First-principles data

Calculations on orthorhombic Sc2Se2Te (Immm, No. 71) (biaxial ε_∥ = +1%, (100) plane) with evGW@r²SCAN yield a calculated band gap of 2.23 eV.